According to r²SCAN, SrMnCuAs2 in I-4m2 has a 3d-projected electron count per Mn site in the occupied bands of 5.5, a normalized first moment of the occupied Mn 3d projected density of states about E_F of -3.31 eV, a 3d-projected electron count per Cu site in the occupied bands of 9.7, a normalized first moment of the occupied Cu 3d projected density of states about E_F of -3.08 eV, a 4s-projected electron count per As site in the occupied bands of 1.8 and a normalized first moment of the occupied As 4s projected density of states about E_F of -11.24 eV.